Formula; Space group; Theory; Result
Al₂CoGaGeSc₃Sn; Ima2, no. 46; PBEsol+DMFT; Sommerfeld parameter γ 8.262 mJ/(mol K²)
AgSe₄Sn₂; I-4, no. 82; r2SCAN+rVV10; "convex hull distance ΔE_hull 108 meV atom⁻¹; E_coh 3.27 eV/atom; total density of states (TDOS) at E_F 0.34 per eV per atom; bare Sommerfeld coefficient 5.60 mJ/(mol K²); theoretical density 5.60 g/cm^3; formation energy with SOC -0.282 eV/atom"